Within DFT (r2SCAN), celsian-type BaAl2Ge2O8 is found to have a calculated change in the smallest direct energy gap per unit volumetric strain of -3.72 eV and a bulk modulus B of 78.7 GPa.
Within r2SCAN+rVV10, rhombohedral As2 S3 (space group R-3m) is found to have a calculated change in the smallest direct energy gap per unit volumetric strain of 3.87 eV and a bulk modulus B of 34.6 GPa. In the lab, As2 S3 (amorphous) shows a bulk modulus of 13 GPa (adiabatic).